Calculated properties

## Mn₂CrGa [No. 123]
r2SCAN results
net magnetic moment μ: 0.94 μB per atom

## TiFe6Ge6 [Immm]
r2SCAN results
net magnetic moment μ: 1.09 μB per atom

## Sc7CBr12 [R3]
r2SCAN+rVV10 results
net magnetic moment μ: 0.00 μB per atom

## LuFe₄Ge₂ [No. 58]
r2SCAN results
net magnetic moment μ: 1.37 μB per atom

## Co₃ZnMn₈O₁₆ [No. 115]
r2SCAN results
net magnetic moment μ: 0.11 μB per atom

## tetragonal V₅Si₃
LAK results
remark: in its own antiferromagnetic order
net magnetic moment μ: 0.00 μB per atom

## YHfF₇ [No. 4]
r2SCAN results
net magnetic moment μ: 0.00 μB per atom

## La₅PdSn₂ [No. 55]
r2SCAN results
net magnetic moment μ: 0.00 μB per atom

## Ba₃MgSn₂O₉ [No. 164]
r2SCAN results
net magnetic moment μ: 0.13 μB per atom

## LiNpO₂(PO₄) [No. 2]
r2SCAN+U results
net magnetic moment μ: 0.11 μB per atom

## Mo₁₆Ni₃₁Rh [No. 42]
r2SCAN results
net magnetic moment μ: 0.00 μB per atom

## Ca₃Ni₇Cu₂ [No. 166]
r2SCAN results
net magnetic moment μ: 0.12 μB per atom

## VP₂S₆ [No. 1]
r2SCAN+rVV10 results
net magnetic moment μ: 0.11 μB per atom

## GaAlGeO₅ [No. 58]
r2SCAN results
net magnetic moment μ: 0.00 μB per atom

## tetragonal CsN3 [I4/mcm]
r2SCAN results
net magnetic moment μ: 0.00 μB per atom

## UP₂S₇ [No. 70]
r2SCAN+rVV10 results
net magnetic moment μ: 0.20 μB per atom